First-principles data

1. rhombohedral K<sub>3</sub>Au<sub>3</sub>BiSb in #160: r2SCAN+rVV10 unit cell volume (hexagonal axes) 715.4 Å³, number of formula units Z 3
2. monoclinic Al<sub>3</sub>BNP<sub>3</sub> in #8: MACE-MPA-0 (machine-learned potential) unit cell volume (Z = 2) 253.1 Å³
3. rhombohedral BiInTe<sub>2</sub> in #166: HSEsol unit cell volume (hexagonal axes) 387.4 Å³, number of atoms in the cell 12
4. trigonal In<sub>2</sub>GaN<sub>2</sub>As in #156: DFT-LDA unit cell volume (6 atoms) 104.1 Å³
5. Cu3N in P6322: GGA-PBEsol unit cell volume 85.00 Å³, number of formula units Z 2, volume per atom 10.62 Å³
6. Ti3Nb2B6 in Cmmm: r²SCAN unit cell volume (Z = 2) 227.0 Å³
7. cubic Ta<sub>7</sub>Ni in #229: r²SCAN unit cell volume (Z = 2) 273.4 Å³
8. tetragonal Cu<sub>2</sub>ZnSiTe<sub>4</sub> in #82: r2SCAN+rVV10 unit cell volume 418.7 Å³, number of atoms in the cell 16, volume per atom 26.17 Å³